FeCrTi2Si2O10 [#5] / r2SCAN+U / largest altermagnetic splitting between spin-up and spin-down bands 0.45 eV / average altermagnetic spin splitting 0.174 eV / E(lowest non-altermagnetic order) − E(lowest altermagnetic order) 0.9 meV per magnetic atom
ordered GeS0.5Te0.5 [#11], (010) face, t_film = 8.0 Å / HSE / calculated bandgap 1.01 eV
a-B17.1Ge9.3Ca8.2Si4.3O61.1 / r2SCAN+rVV10 (remark: a learned potential made the glass) / volumetric mass density 2.933 g cm⁻³ / Young's modulus E 53.3 GPa / average cation coordination number 4.09 / mean bond distance 1.817 angstrom / E_form -2.53 eV per atom
PdAlCrO6 [P42nm] / r²SCAN / avg. Bader vol. (Pd) 10.5 Å^3 / avg. Bader vol. (Al) 3.1 Å^3 / avg. Bader vol. (Cr) 6.4 Å^3 / avg. Bader vol. (O) 11.0 Å^3
Ti5Al2Sn [#139] / r²SCAN / volume per atom 17.0 Å3/atom
CdHfF6 [#225], (001) face, t_film = 12.6 Å / HSE / surface formation energy 0.30 J m⁻²
a-InGaZnO4, Ir on the Ga site, mean across sites / HSE (remark: this method failed its lab check; a learned potential made the glass) / (2+/1+) defect level above the top of the valence band 1.23 eV / (2+/1+) defect level below the bottom of the conduction band 1.46 eV / (1+/0) defect level above the top of the valence band 2.16 eV / (1+/0) defect level below the bottom of the conduction band 0.53 eV
Y7Ni2S2 [#44] / r²SCAN / shear modulus 33.8 GPa / elastic modulus 85.7 GPa / Poisson coefficient 0.27 / ρ_calc 5.10 g cm⁻³ / bulk modulus −V(∂P/∂V) 59.7 GPa / universal anisotropy index A^U 0.30
YCu3Pd4O12 [#204] / r2SCAN+U / Y 4d partial density of states at the Fermi level per eV per Y atom 0.010 / Cu 3d partial density of states at the Fermi level per eV per Cu atom 0.050 / Pd 4d partial density of states at the Fermi level per eV per Pd atom 0.58 / O 2p partial density of states at the Fermi level per eV per O atom 0.15
β-lithium phosphate / r²SCAN / ratio of bulk modulus to shear modulus 1.69 / speed of sound (longitudinal) 7.42 km s⁻¹ / transverse elastic wave velocity v_t 4.27 km s⁻¹ / Debye velocity 4.74 km s⁻¹ / Debye temperature 665 K / κ_L,min 2.0 W/(m·K)
Cu2Ag3Au8 [#10] / r²SCAN / density of states at the Fermi level 0.25 per eV per atom
AcRhSbO [#129] / r²SCAN / E_f -2.03 eV per atom